Simulation summary

CaAl2Si2-type BaCd₂As₂ (P3̄m1) by r2SCAN+rVV10 => magnetic moment 0.00 μB/formula unit
orthorhombic La₂OsIr₃Si₄ (C222) by DFT-PBE => magnetic moment 0.00 μB/formula unit
Tm3S4 (Pm-3m) by DFT-PBE (remark: 4f moments left out) => magnetic moment 0.00 μB/formula unit
AgRhS2 (R3m) by DFT (r2SCAN) => magnetic moment 0.00 μB/formula unit
monoclinic Li₅AsO (P2₁/m) by r2SCAN+rVV10 => magnetic moment 0.00 μB/formula unit
ZrMn₂ Laves phase by AM05 (remark: other calculations of this phase find no net moment) => magnetic moment 0.97 μB/formula unit
wolframite-type MnMoO₄ by DFT-PBEsol (remark: not the ground state) => magnetic moment 4.99 μB/formula unit
orthorhombic LaCoO₂S (Pmm2) by DFT-PBEsol => magnetic moment 0.47 μB/formula unit